| formula | case | method | remark | standard deviation of the site distribution of vertical levels for the 0 to +1 transition, referenced to the valence band top [eV] | standard deviation of the site distribution of vertical levels for the -1 to -2 transition, referenced to the valence band top [eV] |
|---|---|---|---|---|---|
| amorphous SiO2 | Mn on Si's site | HSE06 hybrid DFT | this method missed its lab check; a learned potential made the glass; HSE06 spreads holes too much in silica; often inside a band | 0.20 | 0.19 |